Computed values

Calculations on ScZrNiZn [F-43m] with r²SCAN yield a permittivity at 633 nm (ε1) of 3.5 and a permittivity at 633 nm (ε2) of 10.